Calculations on Fe on Ga's site in InGa3O6 (P-1) (site 2i at 0.42 0.69 0.82) with r2SCAN with HSE06 band edges yield a ZPL of the conduction-band-to-defect transition (initial charge state +1) of 2.48 eV, a Franck–Condon relaxation energy on electron trapping by the +1 charge state of 0.95 eV, an average phonon energy ⟨ħω⟩ for electron trapping at a defect of charge +1 of 77 meV, a lower bound on the HR factor for electron capture at charge +1 of 12.4 and an emission peak energy for radiative electron capture in charge state +1 of 1.53 eV. With r2SCAN with HSE06 band edges, we obtain for N_{O} in sodium zinc phosphate (NaZnPO4) (P21/c, no. 14) (site 4e at 0.31 0.64 0.09) a ZPL position for hole capture by a center of charge -1 of 2.97 eV, a reorganization energy for hole capture by the q = -1 defect of 1.21 eV, a ⟨ħω⟩ (h⁺ capture, initial q = -1) of 74 meV, a Huang–Rhys factor S (lower bound, hole capture, q = -1) of 16.4 and an emission maximum assuming radiative hole capture by a center of charge -1 of 1.76 eV. With r2SCAN with HSE06 band edges, we obtain for Sr_{i} in Sr3WN4 (Pmn21, no. 31) (remark: further charges may be stable) a ZPL position for hole capture by a center of charge 0 of 2.36 eV, a reorganization energy for hole capture by the q = 0 defect of 0.28 eV, a ⟨ħω⟩ (h⁺ capture, initial q = 0) of 46 meV, a Huang–Rhys factor S (lower bound, hole capture, q = 0) of 6.0, a classical NMP hole-capture barrier (initial charge state 0) of 3.89 eV and an emission maximum assuming radiative hole capture by a center of charge 0 of 2.08 eV. With HSE06, we obtain for Co on C's site in 3C-SiC (F-43m) (remark: further charges may be stable) a ZPL of the conduction-band-to-defect transition (initial charge state +2) of 1.49 eV, a Franck–Condon relaxation energy on electron trapping by the +2 charge state of 0.38 eV, an average phonon energy ⟨ħω⟩ for electron trapping at a defect of charge +2 of 75 meV, a lower bound on the HR factor for electron capture at charge +2 of 5.0 and an emission peak energy for radiative electron capture in charge state +2 of 1.11 eV. With r2SCAN with HSE06 band edges, we obtain for interstitial Ti in Mg6TiO8 (Fm-3m) a ZPL position for hole capture by a center of charge +3 of 3.72 eV, a reorganization energy for hole capture by the q = +3 defect of 1.99 eV, a ⟨ħω⟩ (h⁺ capture, initial q = +3) of 75 meV, a Huang–Rhys factor S (lower bound, hole capture, q = +3) of 26.5, a classical NMP hole-capture barrier (initial charge state +3) of 0.38 eV and an emission maximum assuming radiative hole capture by a center of charge +3 of 1.73 eV. Calculations on Sn on Cd's site in Ag2CdSnS4 (I-42m) with r2SCAN+rVV10 with HSE06 band edges (remark: further charges may be stable) yield a ZPL of the conduction-band-to-defect transition (initial charge state +2) of 0.68 eV, a Franck–Condon relaxation energy on electron trapping by the +2 charge state of 0.41 eV, an average phonon energy ⟨ħω⟩ for electron trapping at a defect of charge +2 of 26 meV, a lower bound on the HR factor for electron capture at charge +2 of 15.6 and a classical nonradiative multiphonon (NMP) barrier for electron capture in charge state +2 of 0.04 eV. With r2SCAN with HSE06 band edges, we obtain for Cl on O's site in parawollastonite (CaSiO3) (P21/c) (site 4e at 0.24 0.63 0.01) a ZPL position for hole capture by a center of charge -1 of 4.84 eV, a reorganization energy for hole capture by the q = -1 defect of 1.70 eV, an emission maximum assuming radiative hole capture by a center of charge -1 of 3.13 eV and an emission FWHM at room temperature for hole capture in charge state -1 of 0.84 eV. Calculations on Ba vacancy in Ba3(VO)2(PO4)4 (P-1) (site 2i at 0.42 0.79 0.41) with r2SCAN with HSE06 band edges (remark: further charges may be stable) yield a ZPL of the conduction-band-to-defect transition (initial charge state -1) of 1.74 eV, a Franck–Condon relaxation energy on electron trapping by the -1 charge state of 1.14 eV, an average phonon energy ⟨ħω⟩ for electron trapping at a defect of charge -1 of 73 meV, a lower bound on the HR factor for electron capture at charge -1 of 15.6 and a classical nonradiative multiphonon (NMP) barrier for electron capture in charge state -1 of 0.08 eV. With r2SCAN with HSE06 band edges, we obtain for Be on B's site in Ca3(BO3)2 (R-3c) (remark: further charges may be stable) a ZPL of the conduction-band-to-defect transition (initial charge state 0) of 5.13 eV, a Franck–Condon relaxation energy on electron trapping by the 0 charge state of 1.47 eV, an average phonon energy ⟨ħω⟩ for electron trapping at a defect of charge 0 of 67 meV, a lower bound on the HR factor for electron capture at charge 0 of 22.0, a classical nonradiative multiphonon (NMP) barrier for electron capture in charge state 0 of 2.28 eV and an emission peak energy for radiative electron capture in charge state 0 of 3.66 eV. With HSE06, we obtain for Co_{Ga} in alpha-gallium nitride a ZPL of the conduction-band-to-defect transition (initial charge state 0) of 1.74 eV, a Franck–Condon relaxation energy on electron trapping by the 0 charge state of 0.50 eV, an average phonon energy ⟨ħω⟩ for electron trapping at a defect of charge 0 of 77 meV, a lower bound on the HR factor for electron capture at charge 0 of 6.4, a classical nonradiative multiphonon (NMP) barrier for electron capture in charge state 0 of 0.77 eV and an emission peak energy for radiative electron capture in charge state 0 of 1.24 eV. Calculations on Si_{N} in beta-silicon nitride (site 2c at 1/3 2/3 0.25) with HSE06 (remark: further charges may be stable) yield a ZPL position for hole capture by a center of charge -1 of 4.17 eV, a reorganization energy for hole capture by the q = -1 defect of 0.75 eV, a ⟨ħω⟩ (h⁺ capture, initial q = -1) of 88 meV, a Huang–Rhys factor S (lower bound, hole capture, q = -1) of 8.6, a classical NMP hole-capture barrier (initial charge state -1) of 3.88 eV and an emission maximum assuming radiative hole capture by a center of charge -1 of 3.42 eV. Calculations on F_{Te} in AgInGeTe4 (I-4, no. 82) with r2SCAN+rVV10 with HSE06 band edges yield a ZPL position for hole capture by a center of charge 0 of 0.68 eV, a reorganization energy for hole capture by the q = 0 defect of 0.41 eV, a ⟨ħω⟩ (h⁺ capture, initial q = 0) of 13 meV, a Huang–Rhys factor S (lower bound, hole capture, q = 0) of 31.2 and a classical NMP hole-capture barrier (initial charge state 0) of 0.05 eV. Calculations on P_{S} in wurtzite zinc sulfide (P63mc, no. 186) with HSE06 yield a ZPL of the conduction-band-to-defect transition (initial charge state 0) of 2.55 eV, a Franck–Condon relaxation energy on electron trapping by the 0 charge state of 0.43 eV, an average phonon energy ⟨ħω⟩ for electron trapping at a defect of charge 0 of 33 meV, a lower bound on the HR factor for electron capture at charge 0 of 12.8, a classical nonradiative multiphonon (NMP) barrier for electron capture in charge state 0 of 2.64 eV and an emission peak energy for radiative electron capture in charge state 0 of 2.12 eV. Calculations on O vacancy in Bi2TeO6 (P21/c) (site 4e at 0.14 0.09 0.22) with r2SCAN with HSE06 band edges (remark: further charges may be stable) yield a ZPL of the conduction-band-to-defect transition (initial charge state +2) of 2.58 eV, a Franck–Condon relaxation energy on electron trapping by the +2 charge state of 1.68 eV, an average phonon energy ⟨ħω⟩ for electron trapping at a defect of charge +2 of 25 meV, a lower bound on the HR factor for electron capture at charge +2 of 67.5, a classical nonradiative multiphonon (NMP) barrier for electron capture in charge state +2 of 0.12 eV and an emission peak energy for radiative electron capture in charge state +2 of 0.90 eV. With r2SCAN with HSE06 band edges, we obtain for O_{i} in KScO2 (R-3m, no. 166) (remark: further charges may be stable) a ZPL position for hole capture by a center of charge -2 of 3.26 eV, a reorganization energy for hole capture by the q = -2 defect of 1.40 eV, a ⟨ħω⟩ (h⁺ capture, initial q = -2) of 50 meV, a Huang–Rhys factor S (lower bound, hole capture, q = -2) of 27.9, a classical NMP hole-capture barrier (initial charge state -2) of 0.62 eV and an emission maximum assuming radiative hole capture by a center of charge -2 of 1.86 eV. With r2SCAN with HSE06 band edges, we obtain for Li_{Sn} in rutile tin dioxide (remark: further charges may be stable) a ZPL of the conduction-band-to-defect transition (initial charge state -2) of 0.72 eV, an average phonon energy ⟨ħω⟩ for electron trapping at a defect of charge -2 of 53 meV and a classical nonradiative multiphonon (NMP) barrier for electron capture in charge state -2 of 0.03 eV.